Computed values

## Pb2Mn3O8 (space group P213)
DFT (r2SCAN) results
unit-cell volume (52 atoms): 692.1 Å³

## FeSO4 (space group Pmn21)
DFT (PBEsol) results
remark: not the ground state
cell volume V: 131.4 Å³
number of atoms in the cell: 12

## rock salt PbS
rev-vdW-DF2 results
cell volume V (8 atoms): 220.4 Å³

## V3AlC (space group Pnma)
DFT (r2SCAN) results
cell volume: 243.2 Å³
number of atoms in the cell: 20

## triclinic Ga₂SSe₃Zn (space group P1, triclinic)
DFT (PBEsol) results
unit cell volume (7 atoms): 159.2 Å³
volume per atom: 22.75 Å³

## defect chalcopyrite CdAl2S4 (space group I-4)
PET-MAD-S 1.6+D3(BJ) (machine-learned potential) results
unit cell volume: 311.4 Å³
number of formula units Z: 2

## monoclinic Bi₃Cl₄SbSe₄ (space group Cm, monoclinic)
r2SCAN+D3(BJ) results
conventional cell volume: 717.9 Å³
number of formula units Z: 2
volume per atom: 29.91 Å³

## monoclinic B₅CoO₁₀Y (space group P2₁/c, monoclinic)
r2SCAN+U results
cell volume (Z = 4): 606.6 Å³

## tetragonal K₂Se₄TlV (space group I-42m, tetragonal)
r2SCAN+rVV10 results
unit-cell volume: 471.7 Å³
number of formula units Z: 2

## half-Heusler BiPtY
PET-OMat-S (machine-learned potential) results
volume of the conventional unit cell (Z = 4): 307.1 Å³
volume per atom: 25.59 Å³

## tetragonal InNbNi₆ (space group P4/mmm, tetragonal)
MACE-MPA-0 (machine-learned potential) results
unit cell volume: 101.8 Å³
number of formula units Z: 1

## HfZrI8 (space group P2)
SevenNet-0+D3(BJ) (machine-learned potential) results
cell volume V: 383.0 Å³
number of formula units Z: 1